- ordered Hf0.75Zr0.25C (space group #221): the bands' velocities (r2SCAN, with PBEsol's spin-orbit correction) r²SCAN intraband plasma frequency with spin-orbit coupling correction, if any 3.18 eV